DFT results

Q: What does PBEsol+DMFT give for Rh2InSn3 (Fmm2)?
A: The electronic heat capacity coefficient γ is 6.882 mJ/(mol K²).

Q: What does PBEsol+DMFT give for VPt (P4/mmm)?
A: The electronic heat capacity coefficient γ is 4.434 mJ/(mol K²).

Q: What does PBEsol+DMFT give for gamma-Ni (+1.5% biaxial strain in the (110) plane)?
A: The electronic heat capacity coefficient γ is 23.10 mJ/(mol K²).
As measured, unstrained Ni (Fm-3m) has a Sommerfeld coefficient of 7.05 mJ/(mol K²) (heat capacity).

Task: estimate the PBEsol+DMFT result for the TiTa2NbC4(110) surface (P4mm) (4.4 Å film).
Answer: electronic heat capacity coefficient γ 7.808 mJ/(mol K²)

Q: What does PBEsol+DMFT give for CrPt5 (P4/mmm) (+0.5% biaxial strain in the (001) plane)?
A: The electronic heat capacity coefficient γ is 27.960 mJ/(mol K²).

Task: estimate the PBEsol+DMFT result for NbAu2 (P6/mmm) (at 12 GPa).
Answer: electronic heat capacity coefficient γ 2.259 mJ/(mol K²)

Task: estimate the PBEsol+DMFT result for the NbNiAs(001) surface (Pnma) (7.2 Å film).
Answer: electronic heat capacity coefficient γ 5.706 mJ/(mol K²)

Q: What does PBEsol+DMFT give for BaSrCuO2Se (I4/mmm) (+0.5% biaxial strain in the (001) plane)?
A: The electronic heat capacity coefficient γ is 5.010 mJ/(mol K²).

Task: estimate the PBEsol+DMFT result for VP2 (C2/m) (+1.6% uniaxial strain along [001], other dimensions held).
Answer: electronic heat capacity coefficient γ 1.095 mJ/(mol K²)

Task: estimate the PBEsol+DMFT result for NiAl5 (P-3m1).
Answer: electronic heat capacity coefficient γ 6.402 mJ/(mol K²)

Q: What does PBEsol+DMFT give for Ti3Te4 (R-3m) (on the lattice of Sn3Te4)?
A: The electronic heat capacity coefficient γ is 52.409 mJ/(mol K²).

Q: What does PBEsol+DMFT give for TaAgNiCu (I-4m2)?
A: The electronic heat capacity coefficient γ is 11.300 mJ/(mol K²).

Task: estimate the PBEsol+DMFT result for CoNi5 (P2/m) (+1.5% biaxial strain in the (100) plane).
Answer: electronic heat capacity coefficient γ 142.38 mJ/(mol K²)

Task: estimate the PBEsol+DMFT result for the (100) surface of TiV2WN2 (Imm2) (3.9 Å film).
Answer: electronic heat capacity coefficient γ 9.480 mJ/(mol K²)

Task: estimate the PBEsol+DMFT result for LaRhAsO (P4/nmm).
Answer: electronic heat capacity coefficient γ 8.140 mJ/(mol K²)

Task: estimate the PBEsol+DMFT result for Rh (Fm-3m) (+2% uniaxial strain along [110], other dimensions held).
Answer: electronic heat capacity coefficient γ 3.866 mJ/(mol K²)
Experiment gives unstrained Rh (Fm-3m) a Sommerfeld coefficient of 5.033 mJ/(mol K²) (low-temperature specific heat).